Computed values

According to r²SCAN+rVV10 shifted to the HSE06 gap, Al2HgTe3Se (space group P1) has a calculated absorption threshold measured from the band-gap energy of 0.09 eV, a direct absorption onset at α = 10 μm⁻¹ of 2.73 eV, an α at 589 nm (direct transitions only) of 1.4 per μm and a theoretical maximum power conversion efficiency of a 0.5 μm thick solar cell from direct absorption of 20.1 %.